{"compound": "PbLiCsBr4", "space_group": "P21/m, monoclinic", "method": "HSE06", "theoretical band gap [eV]": 4.38}
{"compound": "AlB3P4", "space_group": "Cm, monoclinic", "system": "under biaxial strain of +1.6% in the (010) plane", "method": "HSE06", "theoretical band gap [eV]": 1.10}
{"compound": "TaZr2Y3N6", "space_group": "C2/m, monoclinic", "method": "HSE06", "theoretical band gap [eV]": 0.00}
{"compound": "Al2C3N6", "space_group": "R-3c, rhombohedral", "method": "DD-RSH-CAM", "theoretical band gap [eV]": 5.56}
{"compound": "Zr2FeRh", "space_group": "P4/mmm", "method": "LAK", "theoretical band gap [eV]": 0.00}
{"compound": "C18H24Cl2N4O2", "space_group": "P-1, triclinic", "method": "HSE06", "theoretical band gap [eV]": 4.61}
{"compound": "C2N2 (ethanedinitrile)", "space_group": "Pbca, orthorhombic", "method": "HSE06+D3", "theoretical band gap [eV]": 6.26}
{"compound": "KH", "space_group": "Fm-3m", "method": "HSE06+D3", "theoretical band gap [eV]": 4.53}
{"compound": "CoAgRb2Cl6", "space_group": "P-3m1, trigonal", "method": "LDA", "theoretical band gap [eV]": 0.54}
{"compound": "NpCu2NaCl8", "space_group": "P-1, triclinic", "method": "HSE06", "theoretical band gap [eV]": 0.89}
{"compound": "Na2GeAs2", "space_group": "Ibam, orthorhombic", "method": "r2SCAN+rVV10", "theoretical band gap [eV]": 0.56}
{"compound": "TiZr3N2", "space_group": "Amm2, orthorhombic", "method": "WC", "theoretical band gap [eV]": 0.00}
{"compound": "SnHfO4", "space_group": "I41/amd, tetragonal", "method": "r2SCAN+D3(BJ)", "theoretical band gap [eV]": 3.17}
{"compound": "HfLaSe3", "space_group": "C2/m, monoclinic", "method": "HSE06", "theoretical band gap [eV]": 0.00}
{"compound": "La8Sb3As2S3", "space_group": "C2/m, monoclinic", "system": "uniaxial strain ∥ [001]: +1%", "method": "HSE06", "theoretical band gap [eV]": 0.00}
{"compound": "wurtzite MgSe", "space_group": "P63mc", "experiment": "MgSe (zinc blende, F-43m): band gap = 4.05 eV (300 K)", "method": "PBEsol", "theoretical band gap [eV]": 2.52}